DFT results

BaLa4Ti4O15 (P3c1); r²SCAN; unit cell volume (Z = 2): 608.6 Å³
Ga4S2Se3Te (Pm); r²SCAN+D3(BJ); volume of the conventional unit cell (10 atoms): 228.3 Å³